DFT results

Within HSE12s, hexagonal MoN [P6_3/mmc] is found to have a cell volume V (8 atoms) of 77.43 Å³ and a volume per atom of 9.679 Å³.
alpha-Sc was studied in RPBE, where its conventional cell volume equals 51.38 Å³, its number of atoms in the cell equals 2 and its volume per atom equals 25.69 Å³.
Within r2SCAN, cubic BPO4 [P-43n] is found to have a cell volume V of 468.4 Å³, a number of formula units Z of 6 and a volume per atom of 13.01 Å³.
Within HSE06, GaV3O9 [P21/m] is found to have a unit-cell volume (26 atoms) of 265.5 Å³.
Within r2SCAN, orthorhombic NaRhGeO4 [Pmmn] is found to have a cell volume V of 338.8 Å³ and a number of atoms in the cell of 28.
Within LDA, rhombohedral GaAlP2 [R3m] is found to have a unit-cell volume (hexagonal axes) of 241.3 Å³ and a number of formula units Z of 3.
tetragonal Zr2Ti2AsSb [I4mm] was studied in PBEsol, where its volume of the unit cell equals 223.0 Å³, its number of formula units Z equals 2 and its volume per atom equals 18.58 Å³.
Within r2SCAN, tetragonal Ti5W3In2 [P4/mmm] is found to have a cell volume V of 171.6 Å³, a number of formula units Z of 1 and a volume per atom of 17.16 Å³.